When Al3GeCN3 [Pm] is calculated with hybrid DFT (HSE06), the volume of the conventional unit cell is 86.80 Å³, the number of formula units Z is 1 and the volume per atom is 10.85 Å³. We ran rVV10 on Mg2NbRh4In [P4/mmm] and found that its volume of the conventional unit cell is 129.3 Å³, its number of formula units Z is 1 and its volume per atom is 16.16 Å³. We ran DFT (PBEsol) on ordered ZnS0.75Se0.25 [Pmm2] and found that its volume of the conventional unit cell (8 atoms) is 159.6 Å³ and its volume per atom is 19.96 Å³. We ran r2SCAN+rVV10 on C15H13IN2OS [P-1] and found that its volume of the conventional unit cell is 712.8 Å³ and its number of formula units Z is 2. When CsMgP [P4/nmm] is calculated with DFT (PBE), the volume of the conventional unit cell is 182.9 Å³ and the number of atoms in the cell is 6. We ran PET-OMat-S (machine-learned potential) on NbPtNi2Si4 [Pm] and found that its volume of the conventional unit cell is 115.2 Å³ and its number of formula units Z is 1. When Ga2AlSbAs2 [Imm2] is calculated with SevenNet-0 (machine-learned potential), the volume of the conventional unit cell is 308.0 Å³ and the number of atoms in the cell is 12. When RbIO3 [Pmn21] is calculated with hybrid DFT (HSE06), the volume of the conventional unit cell is 192.3 Å³, the number of atoms in the cell is 10 and the volume per atom is 19.23 Å³.